Simulation summary

Q: What does DFT-r2SCAN give for orthorhombic Ho3 Pt1 in Pnma?
A: The density is 10.69 g/cm³ and the states at Fermi level is 0.90 per eV per atom.

Q: What does DFT-r2SCAN give for Sr18NiTi6Ge2O36 in Fmmm?
A: The density is 5.22 g/cm³, the energy above competing phases is 23 meV/atom and the cohesive energy is 5.85 eV/atom.